tetragonal HfO$_{2}$(100) (distorted by relaxation)/rutile IrO$_{2}$(100) stack by r2SCAN+rVV10 (remark: this method missed its lab check) -> out-of-plane ε$_{∞}$ of the film 4.86